First-principles data

Within r2SCAN+rVV10, CsKGa2Br8 in R-3 is found to have a distance to the next valence band of 0.00 eV.

monoclinic KAgMgBr4 in #11 was studied in r2SCAN+rVV10, where its distance to the next valence band equals 0.00 eV.